V3AlC [Pnma] | r²SCAN | bulk modulus 170 GPa